Cu3In [Pmmn, no. 59]
functional: DFT-r2SCAN
resistivity–mean free path product along the worst axis: 9.02 ×10⁻¹⁶ Ω m²

Nb8Al [Fmmm, no. 69]
functional: DFT-r2SCAN
resistivity–mean free path product along the worst axis: 15.4 ×10⁻¹⁶ Ω m²

Sc2HfRh3 [P4/mmm]
functional: DFT-r2SCAN
resistivity–mean free path product along the worst axis: 10.6 ×10⁻¹⁶ Ω m²

iridium monoboride (IrB) [P4/nmm, no. 129]
functional: DFT-r2SCAN
resistivity–mean free path product along the worst axis: 25.3 ×10⁻¹⁶ Ω m²

Ir2Zn2Ga [P4/mbm, no. 127]
functional: DFT-r2SCAN
resistivity–mean free path product along the worst axis: 51.6 ×10⁻¹⁶ Ω m²

Mn6NiPdN2 [P4/mmm, no. 123]
functional: DFT-r2SCAN
resistivity–mean free path product along the worst axis: 26.8 ×10⁻¹⁶ Ω m²
transport spin polarisation: -1 %

MgAg2Zn3 [Fmmm, no. 69]
functional: DFT-r2SCAN
resistivity–mean free path product along the worst axis: 15.9 ×10⁻¹⁶ Ω m²

Mn5Sb [Cmmm, no. 65]
functional: DFT-r2SCAN
resistivity–mean free path product along the worst axis: 26.4 ×10⁻¹⁶ Ω m²
transport spin polarisation: 11 %